DFT results

Calculations on Y6TeO12 [R-3, #148] with r²SCAN+rVV10 yield a largest longitudinal-mode acousto-optic figure of merit of 0.24 10⁻¹⁵ s³/kg, a max. Brillouin FOM (n⁷p²/ρv) of 21.5 10⁻⁹ m² s/kg, an orientation-averaged dn/dp of 0.41 10⁻³ per GPa and a maximum stress-optic coefficient of 4.50 per TPa.

Calculations on PbSrO2 [P21/m, #11] with r²SCAN+rVV10 yield a largest longitudinal-mode acousto-optic figure of merit of 117.79 10⁻¹⁵ s³/kg, a max. Brillouin FOM (n⁷p²/ρv) of 881 10⁻⁹ m² s/kg, an orientation-averaged dn/dp of 41.21 10⁻³ per GPa and a maximum stress-optic coefficient of 32.42 per TPa.